Calculated properties

## CoMgCuF<sub>6</sub> (C2/c, #15)
r2SCAN+U results
electron effective mass: 8.30 mₑ

## NaCeSe2 (R-3m)
r2SCAN+rVV10 results
opposite-spin valence band edge below the VBM: 1.55 eV
conduction band edge splitting ΔE<sub>c</sub> between spin channels: 0.19 eV

## AuAgCaSr (F-43m, #216)
r2SCAN results
plasma frequency: 5.72 eV
RMS Fermi velocity: 7.00 ×10⁵ m/s
ρ·λ: 11.2 ×10⁻¹⁶ Ω m²

## SiC (I212121), +1% biaxial strain in the (001) plane
r2SCAN results
softest optical mode frequency at q = 0 (negative if unstable): 248.7 cm-1

## IrCaN (P4<sub>2</sub>/mmc, #131)
HSE06 results
theoretical band-gap energy: 0.00 eV

## RuAgCa<sub>2</sub>O<sub>6</sub> (R3, #146)
r2SCAN results
energy above the convex hull: 80 meV/atom
cohesive energy E<sub>c</sub>: 4.78 eV per atom
crystal density: 5.10 g cm⁻³

## rock salt hafnium carbide, +0.5% [110] uniaxial strain
HSE06 results
softest optical mode frequency at q = 0 (negative if unstable): 414.7 cm-1

## Ga<sub>3</sub>AgAs<sub>2</sub>Te<sub>2</sub> (P-4m2, #115)
optPBE-vdW results
E<sub>form</sub>: -0.27 eV per atom